First-principles data

## Bi₄CoS₇ (#12)
r²SCAN results
calculated band-gap energy: 0.9 eV

## LiAgCuF6 (C2/c)
r²SCAN results
mean atomic volume: 12 Å³ per atom

## PuCl₄ (#13)
r²SCAN+rVV10 results
VB effective density of states at 300 K: 1.8e+20 per cm³
ΔE to next VB (same spin): 0.00 eV
energy offset to the valence-band maximum of the other spin channel: 0.54 eV

## RbKPb₂Sb₂ (#156)
HSE results
calculated lowest direct bandgap: 0.803 eV
direction-averaged hole mass mh (harmonic mean): 0.310 m_e

## BaGe₆ in contact with InAs(001)
r²SCAN with HSE06 band edges results
remark: this method failed its lab check
Schottky barrier height for electrons: -0.51 eV
Schottky barrier height for holes: 0.75 eV

## CuAu-ordered In₀.₅Al₀.₅As, positive charge carriers (holes)
HSE06 with spin–orbit coupling results
thermopower at 600 K for a doping level of 1e+18 cm⁻³: 541 μV K⁻¹
thermopower at 600 K for a doping level of 1e+19 cm⁻³: 350 μV K⁻¹
thermopower at 600 K for a doping level of 1e+20 cm⁻³: 190 μV K⁻¹
thermopower at 600 K for a doping level of 1e+21 cm⁻³: 79 μV K⁻¹

## Bi2HgO4 (C2/m)
r²SCAN+rVV10 results
2p-projected electron count per O site in the occupied bands: 5.0
occupied O 2p band center relative to the valence band maximum: -2.68 eV

## YGa (#63)
GGA-PBEsol results
shear elastic modulus: 45 GPa
modulus of elasticity: 113 GPa

## LaFe₄Si₄ (#87)
r²SCAN results
nearest-neighbour bond length d(Fe–Si): 2.30 Å
nearest-neighbour bond length d(La–Si): 3.16 Å

## w-AlN, C–Sc defect pair (C_N–Sc_Al)
HSE results
remark: C_N–Sc_Al(+4) may not be converged; C_N(+4) may not be converged
binding energy Eb for (C_N-Sc_Al) (q = +4) from C_N (q = +4) + Sc_Al (q = 0) (> 0 is attractive): 0.68 eV

## Sc2RhZn (P4/mmm)
r²SCAN-L results
ΔEf: -0.7 eV per atom

## La2Rh3ZnSi4 (P-4m2)
r²SCAN results
La-5d N(EF) per eV per La atom: 0.65
La-4f N(EF) per eV per La atom: 0.080
Rh-4d N(EF) per eV per Rh atom: 0.56
Zn-3d N(EF) per eV per Zn atom: 0.020
Si-3p N(EF) per eV per Si atom: 0.45

## pyrite-type PdN₂
r²SCAN results
average on-site IFC (Pd): 162 N/m
average on-site IFC (N): 398 N/m

## La₃Rh₂ (#167)
r²SCAN results
principal EFG component Vzz at the La site: 6.06 ×10²¹ V/m²
lanthanum electric field gradient (EFG) asymmetry parameter: 0.81
La quadrupolar coupling constant CQ (absolute value): 30.2 MHz
highest La NQR frequency: 6.02 MHz
principal EFG component Vzz at the Rh site: -5.53 ×10²¹ V/m²
rhodium electric field gradient (EFG) asymmetry parameter: 0.00

## tetragonal rutile SnO₂, Al–vacancy defect pair (Al_Sn–V_O)
HSE results
binding energy Eb for (Al_Sn-V_O) (q = +2) from Al_Sn (q = 0) + V_O (q = +2) (> 0 is attractive): 0.78 eV
binding energy Eb for (Al_Sn-V_O) (q = +1) from Al_Sn (q = -1) + V_O (q = +2) (> 0 is attractive): 1.46 eV

## (100)-oriented α-MnSe surface (#225)
r²SCAN results
specific surface energy: 0.4 J m-2

## ScBr₂I (#12), nanosheet, 2L
PET-OMat-S+D3(BJ) (machine-learned potential) results
cleaving energy: 0.2 J m-2

## HfS₂/TeO₂ vdW heterojunction
r²SCAN+rVV10 with HSE06 band edges results
ΔEc (HfS₂ relative to TeO₂): -1.94 eV

## tetragonal GeO₂(101) on a tetragonal SrAu₂O₄(110) substrate
r²SCAN+rVV10 with HSE06 band edges results
ΔEv (GeO₂ relative to SrAu₂O₄): -0.647 eV
ΔEc (GeO₂ relative to SrAu₂O₄): -0.0257 eV

## Ti₃NiC (#63)
r²SCAN results
interband ε2 at 0.5 eV: 73
interband ε2 at 0.75 eV: 50
interband ε2 at 1 eV: 38
interband ε2 at 1.25 eV: 38
interband ε2 at 1.5 eV: 29
interband ε2 at 2 eV: 16

## LaBN (#63)
r²SCAN results
optical dielectric constant (real part, 633 nm): 3.4
ε″(633 nm): 5.8

## EuMg5Bi2Sb2 (P-3m1)
r²SCAN+rVV10 results
μ_0M_s: 0.29 T
spin polarization at the Fermi level: 94 %

## CuCd(AsO₄)(OH) (#62)
r²SCAN+U results
average QTAIM atomic volume of Cu: 8.9 Å³
average QTAIM atomic volume of Cd: 14.6 Å³
average QTAIM atomic volume of H: 1.3 Å³
average QTAIM atomic volume of As: 7.8 Å³
average QTAIM atomic volume of O: 13.2 Å³

## LuBiO4 (P2/c)
r²SCAN0 results
calculated lowest direct bandgap: 3.100 eV